HSEsol gives double perovskite Cs2NaBiCl6 a volume of the unit cell (40 atoms) of 1264 Å³. r2SCAN+rVV10 predicts that CuAuThTe3 in Cmcm has a volume of the unit cell (Z = 4) of 639.4 Å³.